DFT results

crystal; symmetry; functional; remark; result
cubic perovskite SRO; -; MS2; -; "unit cell volume 61.15 Å³; number of formula units Z 1"
TlDyIn2Cl6; R3; r²SCAN+rVV10; -; unit cell volume (hexagonal axes, Z = 3) 903.6 Å³
Ti4PdPt3Ge4; P-43m; HSE06; -; "unit cell volume 207.7 Å³; number of formula units Z 1"
Mg16Hf7TcO32; C2/m; r2SCAN; -; unit cell volume (Z = 2) 1419 Å³
Eu4Sb2O; I4/mmm; r²SCAN+rVV10; -; "unit cell volume 391.6 Å³; number of atoms in the cell 14"
Li2BaSe2; P-3m1; PET-OMat-S+D3(BJ) (machine-learned potential); -; "unit cell volume 123.2 Å³; number of atoms in the cell 5; volume per atom 24.64 Å³"
BaCeNi2P2; P-3m1; r2SCAN; -; "unit cell volume (6 atoms) 118.1 Å³; volume per atom 19.69 Å³"
La36W5AsO72; P-1; r2SCAN; -; "unit cell volume 1824 Å³; number of formula units Z 1; volume per atom 16.00 Å³"
RbSbRu2O6; P4/mmm; PBE; -; "unit cell volume 123.9 Å³; number of formula units Z 1"
Y7Pt8As5; P4/mmm; r2SCAN; -; unit cell volume (20 atoms) 405.6 Å³
WSTe; Cm; PET-OMAD-S+D3(BJ) (machine-learned potential); -; "unit cell volume 364.6 Å³; number of atoms in the cell 18"
Ba2ZrRuO6; P4/mmm; SevenNet-0 (machine-learned potential); not the ground state; unit cell volume (10 atoms) 144.8 Å³
Ca3IrO5; Pnma; r2SCAN; -; unit cell volume (36 atoms) 508.7 Å³
RbPbCl3; R-3; r²SCAN+rVV10; -; "unit cell volume (hexagonal axes, Z = 6) 1060 Å³; volume per atom 35.34 Å³"
Cu8Bi; P3; r2SCAN; -; "unit cell volume 765.2 Å³; number of atoms in the cell 54; volume per atom 14.17 Å³"
GaAlP2; Pmc2_1; PBEsol; -; "unit cell volume (8 atoms) 162.4 Å³; volume per atom 20.30 Å³"